r²SCAN, harmonic gives LiO₂Ta [P6₃/mmc, hexagonal] (element: Li) a r2SCAN wavenumber of the lowest Γ-point optical phonon (negative when imaginary) of 55 cm⁻¹, a highest optical phonon frequency at the Gamma point calculated with r2SCAN without LO/TO splitting of 694 cm⁻¹, a lowest r2SCAN vibrational frequency among modes that double the unit cell (negative for an imaginary mode) of 38 cm⁻¹, a r2SCAN most negative phonon frequency (0 if no imaginary modes) of 0 cm⁻¹, a highest r2SCAN phonon frequency of 720 cm⁻¹ and a mean phonon wavenumber at the r²SCAN level of 377 cm⁻¹.
r²SCAN, harmonic gives Ba₅Sn₃ [I4/mcm, tetragonal] a r2SCAN wavenumber of the lowest Γ-point optical phonon (negative when imaginary) of -9 cm⁻¹, a highest optical phonon frequency at the Gamma point calculated with r2SCAN without LO/TO splitting of 152 cm⁻¹, a lowest r2SCAN vibrational frequency among modes that double the unit cell (negative for an imaginary mode) of -24 cm⁻¹, a r2SCAN most negative phonon frequency (0 if no imaginary modes) of -24 cm⁻¹ and a highest r2SCAN phonon frequency of 153 cm⁻¹.
r²SCAN+rVV10, harmonic predicts that Be₂PoTe [I4̄2d, tetragonal] has a r2SCAN wavenumber of the lowest Γ-point optical phonon (negative when imaginary) of 79 cm⁻¹, a highest optical phonon frequency at the Gamma point calculated with r2SCAN without LO/TO splitting of 528 cm⁻¹, a lowest r2SCAN vibrational frequency among modes that double the unit cell (negative for an imaginary mode) of 57 cm⁻¹, a r2SCAN most negative phonon frequency (0 if no imaginary modes) of 0 cm⁻¹, a highest r2SCAN phonon frequency of 529 cm⁻¹ and a mean phonon wavenumber at the r²SCAN level of 267 cm⁻¹.
r²SCAN, harmonic gives Mg₃Pd [P6₃/mmc, hexagonal] a r2SCAN wavenumber of the lowest Γ-point optical phonon (negative when imaginary) of 72 cm⁻¹, a highest optical phonon frequency at the Gamma point calculated with r2SCAN without LO/TO splitting of 301 cm⁻¹, a lowest r2SCAN vibrational frequency among modes that double the unit cell (negative for an imaginary mode) of -46 cm⁻¹, a r2SCAN most negative phonon frequency (0 if no imaginary modes) of -88 cm⁻¹ and a highest r2SCAN phonon frequency of 319 cm⁻¹.